Computed values

- zinc-blende BAs: PET-MAD-S 1.6 (machine-learned potential) unit cell volume 109.6 Å³, number of atoms in the cell 8
- LiCdBN2 in I-4m2: r2SCAN+rVV10 unit cell volume (10 atoms) 147.2 Å³
- Cu2HgSnS2TeSe in Cm: DFT-PBEsol unit cell volume 378.4 Å³, number of atoms in the cell 16
- Tl2AlF6 in C2/m: DFT-r2SCAN unit cell volume 267.4 Å³, number of formula units Z 2
- Yb2RhWO6 in C2/m: r2SCAN+U unit cell volume (Z = 2) 249.4 Å³
- FeSn4 in I4/mmm: DFT-HSE06 unit cell volume 224.6 Å³, number of formula units Z 2, volume per atom 22.46 Å³
- Li2H2SeO5 in P2_1: DFT-PBEsol unit cell volume (Z = 2) 224.6 Å³, volume per atom 11.23 Å³
- Zr5Si4 in R-3m: SG4 unit cell volume (hexagonal axes) 530.2 Å³, number of formula units Z 3
- LaSb in P4/mmm: DFT (LDA) unit cell volume (2 atoms) 58.81 Å³, volume per atom 29.40 Å³
- Mg3CdSe4 in P-43m: DFT-PBE unit cell volume 220.7 Å³, number of formula units Z 1, volume per atom 27.58 Å³
- Ge2Ga2Te5 in P-3m1: rev-vdW-DF2 unit cell volume 244.4 Å³, number of formula units Z 1
- Ga2Al4Sb3As3 in P3m1: optPBE-vdW unit cell volume 324.0 Å³, number of atoms in the cell 12
- AgIn2Au in Cmmm: DFT (LDA) unit cell volume (Z = 2) 160.9 Å³
- LiCl in P6_3mc: DFT-HSE06 unit cell volume (4 atoms) 82.40 Å³, volume per atom 20.60 Å³
- RbErS2 in R-3m: DFT-PBEsol unit cell volume (hexagonal axes, Z = 3) 313.4 Å³
- K2GaBO4 in F-43m: DFT-PBEsol unit cell volume (Z = 4) 431.6 Å³